First-principles data

Formula, Theory, Volume of the conventional unit cell [Å³], Number of formula units Z
half-Heusler TiNiSi, PET-MAD-S 1.6 (machine-learned potential), 169.5, 4